First-principles data

We ran r2SCAN+U+rVV10 on rhombohedral VMn3Br8 (R-3m) and found that its electron occupation of the 3d subshell per manganese atom is 5.2, its centroid of the occupied Mn 3d PDOS (E_VBM = 0) is -3.90 eV, its electron occupation of the 3d subshell per vanadium atom is 3.7, its centroid of the occupied V 3d PDOS (E_VBM = 0) is -0.69 eV, its electron occupation of the 4p subshell per bromine atom is 5.5 and its centroid of the occupied Br 4p PDOS (E_VBM = 0) is -2.96 eV.

We ran r²SCAN on substitutional Sn on Ge or Si sites at the Ge/Si0.25Ge0.75(001) interface (1.59×10¹⁴ per cm²) (remark: the alloy is an ordered stand-in) and found that its energy to transfer the dopant from the Si0.25Ge0.75 interior to the interface is -0.02 eV, its ΔE_seg (bulk Ge → interface) is -0.01 eV, its partition energy ΔE (in Ge − in Si0.25Ge0.75) is -0.01 eV and its band offset shift (Ge − Si0.25Ge0.75) is 0.00 eV.

We ran r²SCAN on Ba4AcIr3O12 (C2/m) and found that its magnetization M is 0.00 μ_B/atom.

We ran HSE06 + SOC on positive charge carriers (holes) in orthorhombic AlGaP2S8 (P222) and found that its peak thermoelectric power factor per relaxation time at 300 K is 5.5 ×10¹⁰ W/(m K² s), its peak thermoelectric power factor per relaxation time at 600 K is 12 ×10¹⁰ W/(m K² s) and its peak thermoelectric power factor per relaxation time at 900 K is 15 ×10¹⁰ W/(m K² s).

When an Ag3In contact to 3C-SiC(100) is calculated with r²SCAN, the specific interface energy γi is 1.51 J m⁻².

When La substituting for Ba in tetragonal Al2BaTe4 (P4/nbm) (in the growth that favours it most) is calculated with r2SCAN+rVV10 with HSE06 band edges (remark: further charges may be stable), the defect formation enthalpy with the Fermi energy at midgap is -0.20 eV.

We ran r2SCAN+U shifted to the HSE06 gap on rhombohedral MnCoAg2Cl6 (R3) and found that its zero-frequency electronic refractive index is 1.92, its ε∞ is 3.67, its optical constant n at 589 nm is 1.96, its long-wavelength refractive-index anisotropy is 0.042, its birefringence Δn at 589 nm is 0.046 and its Abbe coefficient is 31.

When positive charge carriers (holes) in monoclinic CdAg2SiTe3S (Cm) is calculated with r2SCAN + SOC (remark: The undoped crystal's own electrons and holes change the coefficient by 10 μV/K or more up to 10¹⁹ per cm³ at 900 K, and the second set's often at heavier doping and lower temperature too. Those values hang on the gap, and on giving electrons and holes the same relaxation time. r2SCAN usually makes a gap too narrow. HSE06 gives these bands a gap of 1.13 eV), the Seebeck coefficient at 600 K and a carrier concentration of 1e+18 cm⁻³ is 600 μV/K, the Seebeck coefficient at 600 K and a carrier concentration of 1e+19 cm⁻³ is 407 μV/K, the Seebeck coefficient at 600 K and a carrier concentration of 1e+20 cm⁻³ is 227 μV/K and the Seebeck coefficient at 600 K and a carrier concentration of 1e+21 cm⁻³ is 92 μV/K.

When cristobalite-type phosphoryl nitride (I212121) (at 300 K) is calculated with r²SCAN, the κph ∥ a is 55 W/mK, the lattice thermal conductivity along the b axis is 63 W/mK and the lattice thermal conductivity along [001] is 50 W/mK.

We ran r2SCAN+rVV10 on triclinic Ra2Te3 (P-1) and found that its energy spacing of the two uppermost valence bands is 0.40 eV.

We ran r2SCAN+rVV10 on triclinic VRa4N4 (P-1) and found that its electron occupation of the 3d subshell per vanadium atom is 3.3, its centroid of the occupied V 3d PDOS (E_VBM = 0) is -3.27 eV, its electron occupation of the 2p subshell per nitrogen atom is 4.5 and its centroid of the occupied N 2p PDOS (E_VBM = 0) is -2.56 eV.

We ran r2SCAN with HSE06 band edges on Mg substituting for Sc in rhombohedral Sc4Ba3O9 (R-3m) (site 6c at 0 0 0.28) and found that its number of unpaired spins in charge state +1 is 0.00, its number of unpaired spins in charge state 0 is 1 and its number of unpaired spins in charge state -1 is 0.00.

We ran r2SCAN+rVV10 with HSE06 band edges on tetragonal AgAlSe2(101) deposited on cubic CrN(100) and found that its Ev(AgAlSe2) - Ev(CrN) is -0.09 eV and its Ec(AgAlSe2) - Ec(CrN) is 0.60 eV.

When the (110) face of cubic ZnCoRuTa (F-43m) (4.2 Å film) is calculated with r2SCAN+rVV10, the workfunction is 4.79 eV.

When C14 Ru2Sc is calculated with r²SCAN, the phonon cut-off frequency ν_max is 303 cm-1, the arithmetic mean of the phonon frequencies is 164 cm-1, the equivalent Debye temperature for the first phonon frequency moment is 315 K, the largest frequency gap in the phonon band structure is 13 cm-1, the zero-point energy (ZPE) is 30.6 meV per atom and the cV(298 K) is 0.286 J g⁻¹ K⁻¹.

When chalcopyrite silver aluminum diselenide is calculated with r2SCAN+rVV10, the ρ is 5.01 g/cc, the decomposition energy (negative if stable) is -40 meV per atom and the cohesion energy is 3.79 eV atom⁻¹. When it is measured, the density is 5.07 g/cm³ (chalcopyrite, X-ray).